First-principles data

[SevenNet-l3i5 (machine-learned potential)] Cd5 S1 Se2 Te2 [R3m]: unit-cell volume (hexagonal axes) = 948.0 Å³, number of formula units Z = 3
[SevenNet-0 (machine-learned potential)] Mg3 Ni4 Si3 [Pm]: unit-cell volume = 142.4 Å³, number of atoms in the cell = 10
[PBE] Ge1 Pt2 Si1 Ti2 [Pmn2_1]: unit-cell volume = 185.3 Å³, number of formula units Z = 2, volume per atom = 15.44 Å³
[HSE06] BaSO4 [Pnma]: unit-cell volume (Z = 4) = 353.3 Å³
[PBEsol] Ga2 Y1 Zn2 [P4/nmm]: unit-cell volume = 175.3 Å³, number of formula units Z = 2, volume per atom = 17.53 Å³
[PBE] As4 Cd1 In2 Se1 Tl2 [R3m]: unit-cell volume (hexagonal axes) = 921.1 Å³, number of atoms in the cell = 30
[r²SCAN] CSi3 [P-4m2]: unit-cell volume (8 atoms) = 117.3 Å³
[SevenNet-0 (machine-learned potential)] Cu4 In1 La1 [Cmmm]: unit-cell volume = 213.6 Å³, number of formula units Z = 2
[PBEsol] N8 Si5 Sn1 [R-3m]: unit-cell volume (hexagonal axes, 42 atoms) = 382.2 Å³, volume per atom = 9.100 Å³
[PBEsol] Hf1 Pd4 Pt2 Zr1 [P4/mmm]: unit-cell volume = 125.4 Å³, number of formula units Z = 1
[PET-MAD-S 1.6 (machine-learned potential)] BaHfV2O8 [P-3m1]: unit-cell volume = 199.7 Å³, number of atoms in the cell = 12
[revPBE+D3] B6 Ca10 Ge16 O51 [Pba2]: unit-cell volume = 1914 Å³, number of atoms in the cell = 166
[HSE06] Mo1 O3 [P-42_1m]: unit-cell volume = 225.0 Å³, number of formula units Z = 4
[PBEsol] Er1 O4 Ta1 [I-4m2]: unit-cell volume = 173.5 Å³, number of formula units Z = 2
[r²SCAN] Cu [Fm-3m]: unit-cell volume (4 atoms) = 45.88 Å³
[r²SCAN] I2 Lu1 Sc1 Sn1 [P2/m]: unit-cell volume = 335.6 Å³, number of atoms in the cell = 10
[r²SCAN] Mo1 W1 [C2/m]: unit-cell volume = 189.3 Å³, number of formula units Z = 6
[PBE] wurtzite GaN: unit-cell volume (Z = 2) = 47.00 Å³
[B3LYP] Be1 Ge2 Mg1 P4 [I-4]: unit-cell volume (Z = 2) = 325.1 Å³, volume per atom = 20.32 Å³
[MACE-MPA-0 (machine-learned potential)] SiGe5P8 [Pm]: unit-cell volume = 316.0 Å³, number of atoms in the cell = 14
[PET-OMat-S (machine-learned potential)] CoNiAl2 [P21]: unit-cell volume = 97.52 Å³, number of formula units Z = 2
[r²SCAN] Cs2 H6 Si1 [P-3m1]: unit-cell volume (Z = 1) = 144.7 Å³
[r2SCAN+rVV10] Nd2 S1 Se2 [Pnma]: unit-cell volume = 515.6 Å³, number of formula units Z = 4
[LDA] Mn2O3 [Ia-3]: unit-cell volume (Z = 16) = 775.0 Å³
[r2SCAN+rVV10] MoCo2B2 [I4/mmm]: unit-cell volume (Z = 2) = 91.41 Å³
[PBEsol] Se3 Te2 Zn5 [Imm2]: unit-cell volume = 487.6 Å³, number of atoms in the cell = 20
[r2SCAN+D3(BJ)] Ti4Se6TeS [P1]: unit-cell volume (12 atoms) = 267.1 Å³
[r²SCAN] Y8PtAu2 [C2/m]: unit-cell volume = 597.3 Å³, number of atoms in the cell = 22, volume per atom = 27.15 Å³
[r2SCAN+rVV10] phenacite-type Li2WO4: unit-cell volume (hexagonal axes) = 1671 Å³, number of atoms in the cell = 126, volume per atom = 13.26 Å³
[BEEF-vdW] Co1 Pd2 [Immm]: unit-cell volume = 86.22 Å³, number of formula units Z = 2
[r²SCAN] Fe1 Ni1 Si2 [P2_1]: unit-cell volume (Z = 4) = 173.3 Å³
[r²SCAN] LaNi3PdB [P6/mmm]: unit-cell volume (Z = 2) = 165.2 Å³